DFT results

We ran r²SCAN+U on lithium cuprate [C2/m] and found that its net magnetic moment is 0.00 μB/formula unit.